Simulation summary

r²SCAN run on Ca3Ir(CN)3 (P63/m, no. 176), at 300 K finished: median phonon group velocity (heat-carrying modes, minimum-κ direction) = 1.8 km s⁻¹, median τph (heat carriers, lowest-κ direction) = 8.5 ps
r²SCAN+rVV10 run on Pd2GeO6 (C2/m, no. 12), at 300 K finished: median group velocity of heat-carrying phonons along the direction of highest thermal conductivity = 4.1 km s⁻¹, median τph (heat carriers, highest-κ direction) = 21 ps